Calculated properties

MACE-MPA-0 (machine-learned potential) run on tetragonal PtPdSi (I-4m2, #119) (remark: doubtful) finished: cell volume V = 93.80 Å³, number of atoms in the cell = 6, volume per atom = 15.63 Å³
DFT-PBEsol run on trigonal CoNiAl (P3m1, #156) finished: unit-cell volume (Z = 2) = 70.61 Å³
PET-MAD-S 1.6 (machine-learned potential) run on orthorhombic CdAlCl5 (Immm, #71) finished: unit cell volume (Z = 2) = 345.5 Å³
PET-OMat-S (machine-learned potential) run on cubic MnGa2Al (Fm-3m, #225) (remark: not the ground state) finished: unit cell volume = 265.5 Å³, number of formula units Z = 4
EAM (force field) run on tetragonal Ni2FePt (P4/mmm, #123) finished: conventional cell volume (Z = 1) = 46.36 Å³
SevenNet-0 (machine-learned potential) run on C15 TiCo2 (Fd-3m, #227) finished: volume of the conventional unit cell = 294.2 Å³, number of formula units Z = 8
DFT (r2SCAN) run on monoclinic Rh4SiSb3 (Pm, #6) finished: volume of the conventional unit cell = 139.9 Å³, number of atoms in the cell = 8
DFT (r2SCAN) run on tetragonal ScHf2Pt2 (P4/mbm, #127) finished: unit-cell volume = 194.9 Å³, number of formula units Z = 2